DFT-r2SCAN predicts that La2AgAlS5 (Cmc21) has a strongest Raman line of 270 cm-1, a strongest Raman line percent of area of 15, a strongest Raman line efficiency of 320 ×10⁻⁹ per cm per sr, a total Raman efficiency of 2100 ×10⁻⁹ per cm per sr and a mean electronic permittivity of 6.97. r2SCAN+rVV10 and r2SCAN predicts that ordered CdTe0.75Se0.25 (R3m) has a strongest Raman line of 161 cm-1, a strongest Raman line percent of area of 32, a strongest Raman line efficiency of 430 ×10⁻⁹ per cm per sr, a total Raman efficiency of 1300 ×10⁻⁹ per cm per sr and a mean electronic permittivity of 7.38. DFT-r2SCAN gives SrZr4As6O24 (R-3) a strongest Raman line of 847 cm-1, a strongest Raman line percent of area of 18, a strongest Raman line efficiency of 100 ×10⁻⁹ per cm per sr, a total Raman efficiency of 580 ×10⁻⁹ per cm per sr and a mean electronic permittivity of 3.05.